Computed values

Ba3MgSr5 (Imm2, orthorhombic), under biaxial strain of -0.75% in the (010) plane / r²SCAN / distance from magnesium to the furthest atom in its first coordination sphere: 3.933 angstrom / strain perpendicular to the (010) plane: 0.756 %